DFT results

* Bi1 Ga1 S6 Ti2 (space group P21/m, no. 11): DFT-r2SCAN unit cell volume (Z = 2) 431.2 Å³
* Ca2YAu (space group P4mm): DFT-r2SCAN unit cell volume (4 atoms) 127.8 Å³, volume per atom 31.94 Å³
* BaZnGe (space group Cmcm): DFT (LDA) unit cell volume (12 atoms) 310.4 Å³, volume per atom 25.87 Å³
* LaCN2Cl (space group P21/m): AM05 unit cell volume 157.7 Å³, number of atoms in the cell 10, volume per atom 15.77 Å³
* BaScSnF (space group P4/nmm): DFT (LDA) unit cell volume 204.8 Å³, number of atoms in the cell 8
* Ga1 Nb1 Pd1 (space group Fmm2, no. 42): HISS unit cell volume (12 atoms) 183.9 Å³
* CaGeCl4 (space group C2): vdW-DF-cx unit cell volume (Z = 2) 327.5 Å³
* TiV2N (space group P4/nmm): DFT-r2SCAN unit cell volume 93.92 Å³, number of formula units Z 2
* Co2 Fe2 Sn1 (space group R-3m, no. 166): DFT-PBEsol unit cell volume (hexagonal axes, Z = 3) 187.2 Å³, volume per atom 12.48 Å³
* Cu1 In2 Mn1 S4 (space group Amm2, no. 38): MACE-MPA-0 (machine-learned potential) unit cell volume (Z = 2) 370.1 Å³
* Al1 Au2 Cu2 Ga3 Zr4 (space group Cmm2, no. 35): DFT-r2SCAN unit cell volume 460.2 Å³, number of formula units Z 2
* La1 N4 Nb2 (space group Cmcm, no. 63): DFT-r2SCAN unit cell volume 349.7 Å³, number of formula units Z 4
* KTl2Sc3F12 (space group R-3m): DFT-r2SCAN unit cell volume (hexagonal axes) 936.4 Å³, number of atoms in the cell 54
* Ge1 Ta1 (space group I41md, no. 109): SCAN unit cell volume 139.1 Å³, number of atoms in the cell 8, volume per atom 17.39 Å³
* B8 Hg2 Sc5 (space group R-3m, no. 166): DFT-r2SCAN unit cell volume (hexagonal axes) 557.6 Å³, number of formula units Z 3
* AgGaSTe (space group I212121): vdW-DF3-opt2 unit cell volume (Z = 4) 410.9 Å³
* Ti5MnFe6 (space group Immm): DFT-r2SCAN unit cell volume 322.3 Å³, number of atoms in the cell 24
* Ge3 O8 Si1 (space group Cc, no. 9): DFT (LDA) unit cell volume 418.1 Å³, number of formula units Z 4
* Ag1 Ba1 Gd1 Te3 (space group Cmcm, no. 63): r2SCAN+rVV10 unit cell volume 776.9 Å³, number of atoms in the cell 24
* CsRbK2S2 (space group P4mm): DFT-PBEsol unit cell volume 201.9 Å³, number of atoms in the cell 6, volume per atom 33.66 Å³
* Co2 Pt1 Ti1 (space group P21/m, no. 11): DFT-PBEsol unit cell volume 100.4 Å³, number of atoms in the cell 8
* Cr2GeO5 (space group P-1): DFT-r2SCAN unit cell volume 336.3 Å³, number of formula units Z 4, volume per atom 10.51 Å³
* Br5 Cl1 K1 V1 (space group Imm2, no. 44): vdW-DF3-opt1 unit cell volume 472.4 Å³, number of formula units Z 2
* C1 Ga1 Mo1 V1 (space group P-3m1, no. 164): PET-OMat-S (machine-learned potential) unit cell volume (8 atoms) 101.9 Å³, volume per atom 12.74 Å³
* Ge1 Mg2 Ni3 O8 (space group R3m, no. 160): DFT-r2SCAN unit cell volume (hexagonal axes) 419.6 Å³, number of formula units Z 3, volume per atom 9.990 Å³
* Ge1 Sc2 Se1 Te3 (space group Imm2, no. 44): DFT-PBE unit cell volume 391.5 Å³, number of formula units Z 2, volume per atom 27.96 Å³
* F6 Li1 Rb2 Rh1 (space group Fm-3m, no. 225): DFT (LDA) unit cell volume (40 atoms) 516.6 Å³
* ZnSbI (space group P21/m): PBEsol+D3 unit cell volume (6 atoms) 195.8 Å³, volume per atom 32.63 Å³
* SbAs (antimony arsenide) (space group R3m, no. 160): DFT-r2SCAN unit cell volume (hexagonal axes) 160.1 Å³, number of atoms in the cell 6
* Al2 In1 La1 Pt2 (space group P-3m1, no. 164): DFT-HSE06 unit cell volume 121.1 Å³, number of formula units Z 1, volume per atom 20.19 Å³
* C13H13ClN2O2 (space group P21, no. 4): r2SCAN+rVV10 unit cell volume 585.3 Å³, number of atoms in the cell 62, volume per atom 9.440 Å³
* Ag1 In4 Ni1 (space group I422, no. 97): DFT-PBEsol unit cell volume 237.4 Å³, number of formula units Z 2